Calculated properties

* cubic Ge4Mn4Sr3 (space group I-43m, cubic): r2SCAN meta-GGA energy of formation -0.5 eV per atom
* monoclinic Ag2CaSr3 (space group C2/m, monoclinic): r2SCAN meta-GGA mean Bader charge (Sr) 0.85 e, mean Bader charge (Ca) 0.89 e, mean Bader charge (Ag) -1.72 e
* Cr2VSe4 (space group C2/m): r2SCAN meta-GGA volume 20 Å³ per atom
* triclinic Cl8RuZn2 (space group P-1, triclinic): r2SCAN+rVV10 net moment 0.0 μB per atom
* orthorhombic Ag5IrMg6 (space group Immm, orthorhombic): r2SCAN meta-GGA reflectance (450 nm) 72 %, reflectance (550 nm) 66 %, reflectance (633 nm) 70 %, reflectance (650 nm) 72 %
* monoclinic Ba2O8Pt3 (space group C2/m, monoclinic): HSE06 hybrid DFT theoretical band gap 2.5 eV
* monoclinic O6RuY2 (space group P2_1/c, monoclinic): r2SCAN meta-GGA (remark: without LO-TO splitting) top optical phonon 709 cm⁻¹
* ScNi2Ga on GaN(000-1): r2SCAN meta-GGA interface energy 0.32 J/m²
* tetragonal MgPt2Sc2 (space group P4/mbm, tetragonal): r2SCAN meta-GGA states at Fermi level with spin-orbit coupling 0.72 per eV per atom, cohesive energy with spin-orbit coupling 5.07 eV/atom
* FeSn2 (space group I4/mcm), at 600 K: r2SCAN meta-GGA cubic forces at classical thermal displacements percent of harmonic 25, four phonon percent of heat carrying phonons scattering 13, tunnelling percent of conductivity 5
* monoclinic Cu2S2TeZr (space group C2/m, monoclinic): r2SCAN meta-GGA theoretical least direct gap 0.53 eV, theoretical band gap with spin-orbit coupling 0.25 eV
* tetragonal InPt2Sc2 (space group P4/mbm, tetragonal): r2SCAN meta-GGA plasma frequency 3.79 eV, rms Fermi velocity 4.51 ×10⁵ m/s, resistivity times mean free path 17.1 ×10⁻¹⁶ Ω m², lowest plasma frequency 3.39 eV, highest plasma frequency 4.48 eV, resistivity times mean free path along best axis 12.2 ×10⁻¹⁶ Ω m²
* tetragonal AuCdNi2 (space group P4/mmm, tetragonal), uniaxial [100] strain of -1%: HSE06 hybrid DFT volume 14 Å³ per atom
* tetragonal Au3Ga4La2Pt (space group P-4m2, tetragonal): r2SCAN meta-GGA energy of formation -0.8 eV per atom
* sulvanite Cu3NbTe4 (space group P-43m), interstitial Te: r2SCAN+rVV10 with HSE06 band edges (remark: further charges may be stable) transition level above valence band (+1/0) 0.54 eV, transition level below conduction band (+1/0) 0.99 eV, transition level above valence band (0/-1) 1.41 eV, transition level below conduction band (0/-1) 0.11 eV
* monoclinic AsCdPSi (space group Cc, monoclinic), substitutional O on the P site, growth conditions giving the lowest defect formation energy: r2SCAN with HSE06 band edges formation energy with Fermi level at valence band top (charge +1) 1.31 eV, formation energy with Fermi level at valence band top (charge 0) 2.75 eV, formation energy with Fermi level at valence band top (charge -1) 3.71 eV
* OsHBr6 (space group C2/m), at 2 GPa: PBEsol+SOC largest spin moment on one atom 0.999 μB, largest orbital moment on one atom, in size 0.012 μB
* Sc3Zr3IrTe2 (space group P-62m): r2SCAN meta-GGA reflectance (450 nm) 47 %, reflectance (550 nm) 54 %, reflectance (633 nm) 56 %, reflectance (650 nm) 56 %
* tetragonal AsCuGa2Se2 (space group I-4m2, tetragonal), substitutional Mg on the Ga site, growth conditions giving the lowest defect formation energy: r2SCAN with HSE06 band edges formation energy with Fermi level at valence band top (charge 0) 1.18 eV, formation energy with Fermi level at valence band top (charge -1) 1.24 eV
* RbSrCdBr5 (space group C2/c): r2SCAN+rVV10 energy above hull 80 meV/atom, cohesive energy 3.19 eV/atom, density 3.75 g/cm³
* tetragonal La5SSb4 (space group I4/m, tetragonal): r2SCAN+rVV10 energy of formation -1.7 eV per atom
* cubic CuZn7 (space group Fm-3m, cubic): r2SCAN meta-GGA states at the Fermi level per eV per atom of its element (Cu 3d) 0.11, states at the Fermi level per eV per atom of its element (Zn 3d) 0.011
* monoclinic CdMg2S6Zn3 (space group Cm, monoclinic), substitutional Cl on the S site (next to 2 Cd and 2 Zn), 1/12 substitution: GGA-PBEsol (remark: doubtful: it relaxed to a cell whose proportions differ from the given one's by over 8%) substitution energy 1.4 eV
* tetragonal MoNb3W4 (space group P4/mmm, tetragonal): GGA-PBEsol resistivity at 300 K 4 μΩ cm
* monoclinic HfO2(10-1) covered by PtTe2(0001): r2SCAN+rVV10 with HSE06 band edges (remark: this method failed a lab check: a barrier's change between two metals on one substrate) electron barrier 2.86 eV, hole barrier 2.81 eV
* monoclinic AsCl2F6Rb3 (space group C2/m, monoclinic): r2SCAN meta-GGA electrons per atom (filled shells, Rb 4p) 6.0, band centre from the valence band top (filled shells, Rb 4p) -8.75 eV, electrons per atom (filled shells, As 4s) 0.6, band centre from the valence band top (filled shells, As 4s) -10.98 eV, electrons per atom (filled shells, As 4p) 0.9, band centre from the valence band top (filled shells, As 4p) -7.12 eV
* LiPrGe (space group P4/nmm): r2SCAN, with independent particles film's extinction coefficient k at 365 nm 2.37, film's refractive index n at 365 nm 2.87
* Ba3CaPdO6 (space group R-3c), electrons: r2SCAN + SOC (remark: The electrons are so heavy that they may hop rather than move in bands, which the calculation assumes) highest power factor over relaxation time (300 K) 12 ×10¹⁰ W/(m K² s), highest power factor over relaxation time (600 K) 13 ×10¹⁰ W/(m K² s), highest power factor over relaxation time (900 K) 11 ×10¹⁰ W/(m K² s)
* ScTeS (space group Cmcm): r2SCAN meta-GGA electron phonon coupling lambda 0.32, three lowest branches share of lambda 22 %, superconducting temperature 0.00 K, superconducting temperature anisotropic 0.00 K, Sommerfeld coefficient with phonon enhancement 2.4 mJ/(K² mol of formula units), states of both spins at Fermi level 0.25 per eV per atom
* 70.1TeO2–24.9WO3–5ZrO2 glass (mol%): r2SCAN+rVV10 (remark: a learned potential made the glass) density 5.95 g/cm³
* trigonal AgGa2Pd2Sc (space group P-3m1, trigonal): N12 density of states within about 0.2 eV of the Fermi level 0.458 states/eV per atom
* 2-manganese tetraphosphide, substitutional S on the P site, Wyckoff position 2i (0.24, 0.83, 0.12), at the chemical potential limit that most favours the defect: r2SCAN with HSE06 band edges formation energy with Fermi level in mid gap 1.02 eV